Simulation summary

According to r2SCAN+rVV10, Fe2OTeCl2 in No. 59 (at 1 GPa) has a magnetic moment of 1.3 μB/atom.
According to r2SCAN+U, BaCaCrF7 in No. 13 has a magnetic moment of 0.3 μB/atom.
According to GAM, Ba2CoNiSb2 in No. 187 has a magnetic moment of 0.4 μB/atom.
At the DFT (PBEsol) level, BaHo2PdO5 in P4/mbm shows a magnetic moment of 0.9 μB/atom.
According to r2SCAN meta-GGA, Zr2IrAl3 in No. 194 has a magnetic moment of 0.2 μB/atom.
According to r2SCAN+rVV10, Gd[B(OH)4](SO4)·2H2O in P21/m has a magnetic moment of 0.3 μB/atom.
According to r2SCAN+rVV10, KMnVF6 in P312 has a magnetic moment of 0.8 μB/atom.
According to r2SCAN meta-GGA, Ti3CrRh2 in No. 65 has a magnetic moment of 0.0 μB/atom.